## NaLi(N₃)₂ in Pnma
HSE06, on the structure from r2SCAN+rVV10 results
optical dielectric constant ε_∞ calculated with HSE06: 2.39